DFT results

- CoMn5(PO4)6 (space group No. 1): r2SCAN+U C44 63.0 GPa, C55 60.2 GPa, C66 25.0 GPa, C14 2.7 GPa, C15 -4.2 GPa, C16 -15.7 GPa